Simulation summary

Within r2SCAN, Mn4PdAu (P4/mmm) is found to have a cell volume of 91.32 Å³ and a number of formula units Z of 1.
Within rev-vdW-DF2, hexagonal BaO (No. 186) is found to have a cell volume (8 atoms) of 203.9 Å³.
MgTiNi2Sb2 (R3m) was studied in r2SCAN, where its cell volume (hexagonal axes) equals 317.7 Å³, its number of formula units Z equals 3 and its volume per atom equals 17.65 Å³.
Within r2SCAN, orthorhombic FeMg2 (No. 63) is found to have a cell volume of 211.6 Å³ and a number of atoms in the cell of 12.
Within r2SCAN, hexagonal BaPd3Sn2 (No. 183) is found to have a cell volume of 135.4 Å³ and a number of atoms in the cell of 6.
Within optB88-vdW, monoclinic GeLi2O4Rb2 (No. 12) is found to have a cell volume (Z = 2) of 233.4 Å³.
Within MACE-MPA-0 (machine-learned potential), SnSiO4 (I-4) is found to have a cell volume of 223.2 Å³ and a number of atoms in the cell of 12.
tetragonal Ba4HfO12SnZr2 (No. 123) was studied in PBEsol, where its cell volume (Z = 1) equals 289.4 Å³.
orthorhombic INaO3 (No. 62) was studied in r²SCAN+rVV10, where its cell volume (Z = 4) equals 286.0 Å³ and its volume per atom equals 14.30 Å³.
cubic Ca2S4Sn (No. 227) was studied in r²SCAN+rVV10, where its cell volume (56 atoms) equals 1396 Å³.
Within PET-OMat-S (machine-learned potential), rhombohedral AsBiFe2O6 (No. 146) is found to have a cell volume (hexagonal axes, Z = 3) of 403.8 Å³.
hexagonal NTi (No. 194) was studied in PBEsol, where its cell volume equals 112.7 Å³ and its number of formula units Z equals 6.
Within BEEF-vdW, Gd2ScInO (P4/mmm) (remark: not the ground state) is found to have a cell volume (5 atoms) of 108.2 Å³.
Within LDA, rock salt AlSb (No. 225) is found to have a cell volume of 180.6 Å³ and a number of formula units Z of 4.
Within r2SCAN, trigonal Al2NP (No. 156) is found to have a cell volume of 179.4 Å³ and a number of atoms in the cell of 12.
monoclinic CuFe3Ni6 (No. 11) was studied in r2SCAN, where its cell volume (20 atoms) equals 221.8 Å³ and its volume per atom equals 11.09 Å³.
Within r2SCAN, InGeSe (R-3m) is found to have a cell volume (hexagonal axes) of 507.4 Å³ and a number of formula units Z of 6.
rhombohedral Ge3P2Se3 (No. 160) was studied in r²SCAN+D4, where its cell volume (hexagonal axes, Z = 3) equals 547.2 Å³ and its volume per atom equals 22.80 Å³.
orthorhombic HfNbSi4 (No. 22) was studied in PET-OMat-S (machine-learned potential), where its cell volume equals 370.5 Å³ and its number of formula units Z equals 4.
Within PET-MAD-S 1.6 (machine-learned potential), trigonal SnY2Zn6 (No. 164) is found to have a cell volume of 167.3 Å³ and a number of atoms in the cell of 9.
Within r2SCAN, monoclinic Bi2PdPtSb2 (No. 4) is found to have a cell volume (12 atoms) of 294.4 Å³.
Within r2SCAN, rock salt GdN is found to have a cell volume of 123.0 Å³ and a number of atoms in the cell of 8.
γ-CsPbI3 (Pnma) was studied in SCAN, where its cell volume (20 atoms) equals 963.4 Å³.
cubic Na (No. 229) was studied in vdW-DF2, where its cell volume equals 70.94 Å³ and its number of atoms in the cell equals 2.
monoclinic Al2O7Si2 (No. 14) was studied in r2SCAN, where its cell volume (Z = 4) equals 412.7 Å³.
orthorhombic CdMnTe2 (No. 25) was studied in r²SCAN+rVV10 (remark: not the ground state), where its cell volume equals 396.9 Å³ and its number of atoms in the cell equals 12.
Within r²SCAN+rVV10, trigonal Cl2IK3 (No. 164) is found to have a cell volume of 205.0 Å³ and a number of atoms in the cell of 6.
sudburyite (PdSb) was studied in PET-MAD-S 1.6 (machine-learned potential), where its cell volume (Z = 2) equals 83.22 Å³.
B2 ScZn was studied in SevenNet-l3i5 (machine-learned potential), where its cell volume (Z = 1) equals 37.59 Å³ and its volume per atom equals 18.79 Å³.
Within SevenNet-0+D3(BJ) (machine-learned potential), trigonal Al6AsN5 (No. 157) is found to have a cell volume of 143.4 Å³ and a number of atoms in the cell of 12.
tetragonal Al3Ir4Pt2Zr (No. 123) was studied in r2SCAN, where its cell volume (Z = 2) equals 290.0 Å³ and its volume per atom equals 14.50 Å³.
Within PBEsol, tetragonal AgCuPt8 (No. 83) is found to have a cell volume (10 atoms) of 148.2 Å³ and a volume per atom of 14.82 Å³.